Computed values

ZrTiVSe6 [Cm] was studied in vdW-DF2, where its volume of the conventional unit cell equals 471.4 Å³ and its number of atoms in the cell equals 18.